crystal & space group & method & remark & result \\
\hline
Mn$_5$Au$_6$ & Immm, #71 & r2SCAN & not the ground state & volume of the unit cell 378.9 Å³; number of formula units Z 2 \\
diiron silicide & P-62m, #189 & r2SCAN & - & volume of the unit cell 103.8 Å³; number of formula units Z 3 \\
C24H24F6PS16 & P-1 & r²SCAN+rVV10 & - & volume of the unit cell (Z = 1) 845.6 Å³ \\
GaIn$_2$Ti$_9$N$_3$ & P-3m1, #164 & PBEsol & - & volume of the unit cell 210.2 Å³; number of formula units Z 1 \\
BaLi$_2$Na$_2$P$_2$ & R-3m, #166 & r²SCAN+D3(BJ)-ATM & - & volume of the unit cell (hexagonal axes, 21 atoms) 460.2 Å³; volume per atom 21.91 Å³ \\
simple cubic Bi & Pm-3m & PBE & - & volume of the unit cell (1 atom) 35.44 Å³ \\
NiPdSi2O8 & Imm2 & r2SCAN & - & volume of the unit cell 208.9 Å³; number of atoms in the cell 24; volume per atom 8.704 Å³ \\
MgBa$_2$O$_2$Cl$_2$ & I4/mmm, #139 & r2SCAN & - & volume of the unit cell 285.6 Å³; number of formula units Z 2 \\
niobium & Im-3m, #229 & GFN1-xTB (tight binding) & - & volume of the unit cell 38.11 Å³; number of atoms in the cell 2; volume per atom 19.06 Å³ \\
Na7Ga9S16 & P1 & r²SCAN+rVV10 & - & volume of the unit cell 1368 Å³; number of atoms in the cell 64; volume per atom 21.37 Å³ \\
zinc silicon nitride & R3m, #160 & PET-OMAD-S (machine-learned potential) & - & volume of the unit cell (hexagonal axes, 12 atoms) 125.6 Å³; volume per atom 10.46 Å³ \\
silicon disulfide & C222$_1$, #20 & PET-OMat-S (machine-learned potential) & - & volume of the unit cell (24 atoms) 594.6 Å³ \\
Si$_2$S$_3$O & C2, #5 & GAM & - & volume of the unit cell 252.3 Å³; number of atoms in the cell 12; volume per atom 21.02 Å³ \\
NiScSi & Pnma, #62 & r2SCAN & - & volume of the unit cell 176.6 Å³; number of formula units Z 4; volume per atom 14.72 Å³ \\
PbCdLi$_2$ & Fm-3m, #225 & LDA & - & volume of the unit cell 288.4 Å³; number of formula units Z 4 \\
Ge$_7$Si$_5$ & P3m1, #156 & PBE & - & volume of the unit cell (Z = 1) 268.3 Å³ \\
Mn$_2$LiAs & P-4m2, #115 & r2SCAN & - & volume of the unit cell (8 atoms) 119.1 Å³ \\
TiBa$_4$O$_6$ & R-3c, #167 & r2SCAN & - & volume of the unit cell (hexagonal axes) 1152 Å³; number of formula units Z 6; volume per atom 17.46 Å³ \\
Ga$_3$W$_2$Ti & Cmmm, #65 & MACE-MPA-0 (machine-learned potential) & - & volume of the unit cell 187.7 Å³; number of atoms in the cell 12 \\
ZnPtZr$_4$ & C2/m, #12 & SevenNet-0 (machine-learned potential) & - & volume of the unit cell 244.9 Å³; number of formula units Z 2; volume per atom 20.40 Å³ \\
Mo$_3$TiZn$_4$O$_{12}$ & Cm, #8 & r2SCAN & - & volume of the unit cell 876.8 Å³; number of formula units Z 4 \\
ordered MgS$_{0.25}$Se$_{0.25}$Te$_{0.5}$ & Cm, #8 & r2SCAN & - & volume of the unit cell 461.6 Å³; number of atoms in the cell 16; volume per atom 28.85 Å³ \\
FeMoTi$_6$ & Fmmm, #69 & r2SCAN & - & volume of the unit cell (Z = 4) 505.9 Å³ \\
Al$_3$Rh$_2$Mn & P4/mmm, #123 & PET-OMat-S (machine-learned potential) & - & volume of the unit cell (6 atoms) 79.88 Å³; volume per atom 13.31 Å³ \\
BaMnO2 & I-42d & r²SCAN+U & - & volume of the unit cell 268.8 Å³; number of formula units Z 4 \\
Y4S4TeSe & C2/m & rev-vdW-DF2 & - & volume of the unit cell 567.5 Å³; number of atoms in the cell 20 \\
PbFeRu$_2$ & Fm-3m, #225 & PET-OMat-S (machine-learned potential) & - & volume of the unit cell 254.1 Å³; number of atoms in the cell 16; volume per atom 15.88 Å³ \\
SnGaZn$_4$ & Pmmm, #47 & r²SCAN+SOC & - & volume of the unit cell 103.2 Å³; number of atoms in the cell 6 \\
TiSn$_2$Te$_6$ & C2/m, #12 & r²SCAN+rVV10 & - & volume of the unit cell 558.5 Å³; number of formula units Z 2 \\
B2 aluminum antimonide & - & MACE-MPA-0 (machine-learned potential) & - & volume of the unit cell (2 atoms) 44.12 Å³ \\
Cs2Ga6Ge3Te14 & P-3m1 & r²SCAN+rVV10 & - & volume of the unit cell (25 atoms) 848.5 Å³ \\
Ni3GaTe2 & R3m & r²SCAN+rVV10 & - & volume of the unit cell (hexagonal axes) 330.7 Å³; number of formula units Z 3 \\